Pd8InSi2 (C2/m, No. 12) was studied in DFT (r2SCAN), where its mean Bader basin volume (Pd) equals 16.9 Å³, its mean Bader basin volume (In) equals 15.5 Å³ and its mean Bader basin volume (Si) equals 9.4 Å³. Zr5TiZn6 (Cmmm, No. 65) was studied in DFT (r2SCAN), where its mean Bader basin volume (Zr) equals 16.7 Å³, its mean Bader basin volume (Ti) equals 13.0 Å³ and its mean Bader basin volume (Zn) equals 19.6 Å³.